Simulation summary

Q: What does HSE06 give for NbOsP (space group #216)?
A: The elastic modulus C44 is 105.4 GPa, the Poisson's ratio (Hill) is 0.336, the polycrystalline P-wave velocity is 5.845 km/s, the speed of sound (shear waves, polycrystal) is 2.908 km/s and the elastic Debye temperature θ_D is 380.7 K.

Q: What does r2SCAN+U give for Tl₄AgNp₃O₁₂ (space group #229)?
A: The volume is 16.0 A^3/atom.